compound & symmetry & case & functional & remark & result \\
\hline
Ta$_4$NbW & P4/mmm & - & PBEsol+DMFT & - & largest lasting moment of a d shell in the paramagnet 0.108 μB; largest instantaneous moment of a d shell 1.728 μB; mass enhancement of the quasiparticles 1.020 \\
Sr$_2$Ca$_3$PbS$_6$ & C2/m & - & r²SCAN+rVV10 & - & energy of formation -2.2 eV per atom \\
Y$_2$Ni$_3$Ga$_4$Al & P$\bar{4}$m2 & - & r²SCAN & - & bulk modulus 114 GPa \\
Sc$_3$CrAl$_3$Ge$_2$ & P$\bar{6}$2m & - & r²SCAN & - & net moment 0.0 μB per atom \\
a-SiTiLaZrO$_x$ (Si:Ti:La:Zr = 51:25:18:6) & - & - & r²SCAN+rVV10 & a learned potential made the glass & mean Born charge (La) 4.12 e; mean Born charge (O) -2.02 e; mean Born charge (Si) 3.54 e; mean Born charge (Ti) 4.23 e; mean Born charge (Zr) 4.73 e \\
Ra$_2$ZnMoO$_6$ & Fm$\bar{3}$m & - & r²SCAN & - & bulk over shear modulus 2.69; longitudinal sound speed 4.86 km/s; transverse sound speed 2.42 km/s; mean sound speed 2.72 km/s; Debye temperature 336 K; minimum lattice thermal conductivity 0.93 W/(m K) \\
a-Ge–Sb–Se (8 at.% Ge, 40 at.% Sb and 52 at.% Se) & - & - & r²SCAN+rVV10 & a learned potential made the glass; this method failed its lab check; its conductivities tend to be low & Allen-Feldman thermal conductivity at 300 K 0.155 W/(m K); thermal diffusivity at 300 K 0.119 mm²/s \\
ZrO2 & Pca21 & Ni on Zr's site & r²SCAN with HSE06 band edges & further charges may be stable & transition level above valence band (-1/-2) 1.85 eV; transition level below conduction band (-1/-2) 3.64 eV; transition level above valence band (-2/-4) 4.87 eV; transition level below conduction band (-2/-4) 0.63 eV \\
La$_4$ZnAg$_2$Ga & R$\bar{3}$m & - & v2-sregTM & - & density of states within about 0.2 eV of the Fermi level 1.183 states/eV per atom \\
AgZn$_5$ & P$\bar{6}$2m & - & r²SCAN+SOC & - & volume 14 Å³ per atom \\
Zn$_4$TeSe$_3$ & R3m & - & r²SCAN+rVV10 & - & volume 24 Å³ per atom \\
Ba4Mn3HfO12 & R-3m & - & r²SCAN+U & - & net moment 0.0 μB per atom \\